Computed values

TiAg2Al (P4mm, #99) was studied in r2SCAN meta-GGA, where its E_f equals -0.15 eV atom⁻¹. Within r2SCAN meta-GGA, YbYAlO4 (I4mm, #107) is found to have a crystallographic density D_x of 7.46 g/cm^3, a ΔE vs. competing phases of 49 meV/atom, a cohesive energy of 6.48 eV atom⁻¹ and a DOS(E_F) of 0.14 per eV per atom. Within HSE06@PBE, a 2D sheet of Si4H (Cl substitution at the outermost H sites) is found to have a calculated direct band gap of 2.334 eV. La2Pt2Pb (P4/mbm, #127) was studied in r2SCAN meta-GGA, where its crystallographic density D_x equals 11.50 g/cm^3, its ΔE vs. competing phases equals -36 meV/atom, its cohesive energy equals 5.56 eV atom⁻¹ and its DOS(E_F) equals 0.46 per eV per atom.